First-principles data

[r²SCAN+rVV10] RbBiPo₂ in R-3m: energy separation between the two highest valence bands = 0.00 eV
[r²SCAN+rVV10] Rb3K4NaCl8 in R-3m: energy separation between the two highest valence bands = 0.00 eV
[r²SCAN+rVV10] RbSnBr₂Cl in I4/mcm: energy separation between the two highest valence bands = 2.79 eV
[r²SCAN] NaIrPbH₆ in F-43m: energy separation between the two highest valence bands = 1.20 eV
[r²SCAN+rVV10] C8H15N3S in P-1: energy separation between the two highest valence bands = 0.07 eV
[r²SCAN] CsCeReN₄ in P2₁/m: energy separation between the two highest valence bands = 0.02 eV
[r²SCAN+rVV10] KLiWS₄ in P2₁/m: energy separation between the two highest valence bands = 0.17 eV
[r²SCAN+rVV10] Cs4SeS in P4/mmm: energy separation between the two highest valence bands = 0.00 eV
[r²SCAN+rVV10] K₆O₂BrCl in Cmmm: energy separation between the two highest valence bands = 0.00 eV
[r²SCAN] Bi₂InRhO₆ in P2₁/c: energy separation between the two highest valence bands = 0.00 eV
[r²SCAN+rVV10] Rb₂SnBr₃Cl in Immm: energy separation between the two highest valence bands = 2.42 eV
[r²SCAN] AgVO₂(SeO₃) in Pbcm: energy separation between the two highest valence bands = 0.00 eV
[r²SCAN+rVV10] C₇H₆BFO₃ in P-1: energy separation between the two highest valence bands = 0.00 eV
[r²SCAN] YZr₃F₁₅ in P-1: energy separation between the two highest valence bands = 0.01 eV
[r²SCAN+rVV10] CsAlCl4 in Pnma: energy separation between the two highest valence bands = 0.00 eV
[r²SCAN] Ba₃TiNb₄O₁₅ in Pc: energy separation between the two highest valence bands = 0.00 eV
[r²SCAN+rVV10] NaLiAg₂I₄ in I-4: energy separation between the two highest valence bands = 0.00 eV
[r²SCAN] ZnGe(SO4)3 in R3c: energy separation between the two highest valence bands = 0.00 eV
[r²SCAN] TlPaF₆ in R-3m: energy separation between the two highest valence bands = 1.56 eV
[r²SCAN+rVV10] C₅H₆O₄Zn in P2/c: energy separation between the two highest valence bands = 0.00 eV
[r²SCAN+rVV10] Rb₃Au₃As₂ in R-3m: energy separation between the two highest valence bands = 0.15 eV
[r²SCAN] KTaN₂ in I-42d: energy separation between the two highest valence bands = 0.00 eV
[r²SCAN+rVV10] Cs3La2DyTe6 in C2/m: energy separation between the two highest valence bands = 0.00 eV
[r²SCAN] MgZnSi₂O₆ in Pbca: energy separation between the two highest valence bands = 0.00 eV